First-principles data

Crystal	Symmetry	Method	Cell volume V (hexagonal axes) [Å³]	Number of formula units Z
CdInPS	R3m	PBEsol	300.4	3